DFT results

- trigonal AgNi₂Al (P3m1): r²SCAN (remark: another spin order may be lower) magnetic moment 1.08 μB/formula unit
- tetragonal YIr₂Ga₂ (P4/nmm): PBE magnetic moment 0.00 μB/formula unit
- Hf5Al2C3 (R-3m): r²SCAN total magnetic moment 0.00 μB per formula unit
- monoclinic Sr₂WO₅ (P2₁/c): HSE06 total magnetic moment 0.00 μB/formula unit
- orthorhombic Y₁₂Co₃₅AuB₂₄ (Cmmm): r²SCAN (remark: the magnetic order is undecided) magnetic moment 1.38 μB per formula unit
- orthorhombic SmTl₂ (Cmmm): r²SCAN (remark: 4f moments left out) net moment 0.00 μB/formula unit
- orthorhombic YAsSe (Cmce): r²SCAN net magnetic moment 0.00 μB/formula unit
- cubic Sc₁₂Ni₆Al (Im3̄): r²SCAN (remark: the magnetic order is undecided) total spin moment 2.12 μB per formula unit